First-principles data

We ran r2SCAN meta-GGA on a neutral Bi vacancy defect (VBi) in tetragonal BiLu2O2 (I4/mmm) (Bi-rich limit) and found that its ΔEf is 1.1 eV. We ran mBEEF on a neutral Hf-on-Al antisite in Hf6MoAl (C2/m) (32-atom cell, from the pure elements) (remark: doubtful: it includes the strain energy of another functional's geometry) and found that its ΔEf is 2.2 eV. We ran r2SCAN meta-GGA on a neutral Si vacancy in Gd2SiO5 (C2/c) (Si-rich) and found that its ΔEf is 13.2 eV. When a neutral Si vacancy in La2Ag2SiSn (P3m1) (24-atom cell, from the pure elements) is calculated with r2SCAN meta-GGA (remark: doubtful: it includes the strain energy of another functional's geometry), the ΔEf is 2.3 eV. We ran r2SCAN+U on a neutral O vacancy defect (VO) in Magnéli phase Ti9O17 (2i site at (0.13, 0.29, 0.04), O-rich conditions) and found that its ΔEf is 5.3 eV. We ran DFT (PBEsol) on a neutral Ti vacancy defect (VTi) (15-fold site) in orthorhombic Ni2Ti3Si3 (Cmcm) (48-atom supercell, referenced to the pure elements) and found that its ΔEf is 3.7 eV. When neutral interstitial O (O(i)) in monoclinic Ag4SrGe2 (P2/m) (28-atom supercell, referenced to the pure elements) is calculated with r2SCAN meta-GGA, the ΔEf is -1.7 eV. We ran HSE06 hybrid DFT on a neutral Ti vacancy (site 3 of 7) in WTi7Si5Ge3 (Pm) (32-atom cell, from the pure elements) (remark: doubtful: it includes the strain energy of another functional's geometry) and found that its ΔEf is 2.1 eV. We ran optB88-vdW on a neutral Zn vacancy defect (VZn) (13-fold site) in orthorhombic Zn6Pt5 (Immm) (Zn-rich limit, 33-atom supercell) (remark: doubtful: it includes the strain energy of another functional's geometry) and found that its ΔEf is 1.6 eV. When a neutral Ca vacancy defect (VCa) in double perovskite WFeCa2O6 (Ca-rich limit) is calculated with r2SCAN+U, the ΔEf is 5.6 eV. We ran DFT (PBEsol) on neutral interstitial N (N(i)) in cubic ZnPtHfMg (F-43m) (32-atom supercell, referenced to the pure elements) and found that its ΔEf is -0.6 eV. When neutral interstitial H (H(i)) in monoclinic Mo2S3Te (P2/m) (24-atom supercell, referenced to the pure elements) is calculated with SCAN+rVV10 (remark: doubtful: it includes the strain energy of another functional's geometry), the ΔEf is 1.3 eV.